First-principles data

Y2FeAgC in P4/mmm, no. 123 by DFT (r2SCAN) -> bulk modulus 99 GPa
La4ZnGa3 in I4/mmm, no. 139 by DFT (r2SCAN) -> reflectance (450 nm) 62 %, reflectance (550 nm) 63 %, reflectance (633 nm) 57 %, reflectance (650 nm) 58 %
CaRu2P2 in I4/mmm, no. 139 by DFT (r2SCAN) -> states at the Fermi level per eV per atom of its element (Ca 3d) 0.15, states at the Fermi level per eV per atom of its element (Ru 4d) 0.30, states at the Fermi level per eV per atom of its element (P 3p) 0.13
Ba3Ag3In8 in Immm, no. 71 by DFT (r2SCAN) -> reflectance (450 nm) 65 %, reflectance (550 nm) 57 %, reflectance (633 nm) 61 %, reflectance (650 nm) 61 %
CsKH2Cl4 in I422, no. 97 by hybrid DFT (HSE06) -> formation energy -1.32 eV/atom
Rb4AmO4 in C2/m by r2SCAN+rVV10 -> net magnetic moment 0.00 μB/atom
Sr2YCoO5 in P1, no. 1 by r2SCAN+U -> net magnetic moment 0.00 μB/atom
RbCuF4 in P21/c, no. 14 by DFT (r2SCAN) -> hole mass (at 10° from a) 3.3 m_e, hole mass (along b) 3.8 m_e, hole mass (at 10° from the normal to the ab plane) 3.8 m_e
Zr8AlGa in P4/m, no. 83 by r2SCAN+SOC -> formation energy -0.20 eV/atom
Dy10GeSi9O34 in Cm, no. 8 by DFT (r2SCAN) (remark: 4f moments left out) -> net magnetic moment 0.00 μB/atom
C16H13N3S2 in P21, no. 4 by r2SCAN+rVV10 shifted to the HSE06 gap -> refractive index at long wavelengths 1.90, electronic permittivity 3.59, refractive index at 589 nm 1.96, birefringence at long wavelengths 0.396, birefringence at 589 nm 0.455, Abbe number 19
hexagonal La (0001)/orthorhombic Si2N2O (010) junction by r2SCAN+rVV10 -> shortest distance across 2.44 Å, interface dipole -0.89 eV